Computed values

r2SCAN+U+rVV10 run on CrSrCsF₅ (I4/mmm) finished: cell volume V (Z = 4) = 530.2 Å³
DFT (PBE) run on indium bismuthide (P6₃mc) finished: cell volume V (4 atoms) = 160.6 Å³
MACE-MPA-0 (machine-learned potential) run on CaZrC4 (P-1) finished: cell volume V (Z = 1) = 78.37 Å³
DFT (r2SCAN) run on TiBaS₂O (P4/mmm) finished: cell volume V = 96.28 Å³, number of formula units Z = 1, volume per atom = 19.26 Å³